DFT results

## Zr3Ti2Ge3 in No. 193
r²SCAN results
unscreened intraband plasma energy: 2.54 eV
minimum unscreened ħω_p over polarizations: 2.26 eV
first (lowest) plasmon energy: 18.00 eV
solar absorptance of an opaque sample: 48 %
visible light transmittance of a 10 nm film: 19 %
width of the photon-energy range with hyperbolic dispersion: 0.00 eV

## Mn2VGa in No. 225
r²SCAN results
unscreened intraband plasma energy: 4.30 eV
first (lowest) plasmon energy: 7.19 eV
solar absorptance of an opaque sample: 49 %
visible light transmittance of a 10 nm film: 26 %
average interband ε₂ between 800 and 2500 nm: 17

## ZrMoSi in I4/mmm
r²SCAN results
unscreened intraband plasma energy: 4.45 eV
first (lowest) plasmon energy: 18.53 eV
−ε′/ε″ (633 nm): 0.07
solar absorptance of an opaque sample: 40 %
visible light transmittance of a 10 nm film: 18 %
width of the photon-energy range with hyperbolic dispersion: 0.00 eV

## Y3Pd3In2Sn in No. 38
r²SCAN results
unscreened intraband plasma energy: 3.61 eV
minimum unscreened ħω_p over polarizations: 2.56 eV
first (lowest) plasmon energy: 12.53 eV
solar absorptance of an opaque sample: 47 %
visible light transmittance of a 10 nm film: 26 %
width of the photon-energy range with hyperbolic dispersion: 0.00 eV

## AgSn4Te5 in No. 139
r2SCAN+rVV10 results
unscreened intraband plasma energy: 3.44 eV
minimum unscreened ħω_p over polarizations: 3.31 eV
first (lowest) plasmon energy: 14.88 eV
−ε′/ε″ (633 nm): 0.09
solar absorptance of an opaque sample: 37 %
visible light transmittance of a 10 nm film: 12 %

## Ag5Bi in Cmmm
r²SCAN results
unscreened intraband plasma energy: 6.15 eV
minimum unscreened ħω_p over polarizations: 5.93 eV
−ε′/ε″ (633 nm): 0.92
solar absorptance of an opaque sample: 27 %
visible light transmittance of a 10 nm film: 30 %
width of the photon-energy range with hyperbolic dispersion: 0.00 eV

## CaYMg2Au4 in No. 123
r²SCAN results
unscreened intraband plasma energy: 6.35 eV
minimum unscreened ħω_p over polarizations: 6.29 eV
first (lowest) plasmon energy: 11.62 eV
−ε′/ε″ (633 nm): 2.0
solar absorptance of an opaque sample: 21 %
visible light transmittance of a 10 nm film: 49 %

## AgRh2S4 in No. 227
r²SCAN results
unscreened intraband plasma energy: 1.90 eV
first (lowest) plasmon energy: 20.12 eV
solar absorptance of an opaque sample: 62 %
visible light transmittance of a 10 nm film: 35 %
average interband ε₂ between 800 and 2500 nm: 7.1

## Co3PdSe8 in No. 12
r2SCAN+rVV10 results
unscreened intraband plasma energy: 3.89 eV
minimum unscreened ħω_p over polarizations: 2.99 eV
first (lowest) plasmon energy: 21.35 eV
solar absorptance of an opaque sample: 44 %
visible light transmittance of a 10 nm film: 25 %
width of the photon-energy range with hyperbolic dispersion: 0.00 eV

## Y2Pd3CuGa4 in No. 115
r²SCAN results
unscreened intraband plasma energy: 5.36 eV
minimum unscreened ħω_p over polarizations: 4.31 eV
first (lowest) plasmon energy: 13.53 eV
−ε′/ε″ (633 nm): 1.2
solar absorptance of an opaque sample: 30 %
visible light transmittance of a 10 nm film: 43 %

## Sc2Ge in No. 62
r²SCAN results
unscreened intraband plasma energy: 1.70 eV
minimum unscreened ħω_p over polarizations: 1.16 eV
first (lowest) plasmon energy: 15.54 eV
solar absorptance of an opaque sample: 49 %
visible light transmittance of a 10 nm film: 26 %
width of the photon-energy range with hyperbolic dispersion: 0.00 eV

## La3Pd2CuIn3 in No. 189
r²SCAN results
unscreened intraband plasma energy: 3.25 eV
minimum unscreened ħω_p over polarizations: 2.49 eV
first (lowest) plasmon energy: 11.92 eV
−ε′/ε″ (633 nm): 0.10
solar absorptance of an opaque sample: 42 %
visible light transmittance of a 10 nm film: 26 %